r2SCAN, harmonic, at constant volume gives ZnBe5N4 (P3m1) a C_V(298 K) from r2SCAN harmonic phonons of 143 J/(mol K).